Simulation summary

At the r2SCAN+rVV10 with HSE06 band edges level, Pt(001) on SrHfO3(001) (orthorhombic perovskite structure) shows an electron Schottky barrier of 2.67 eV.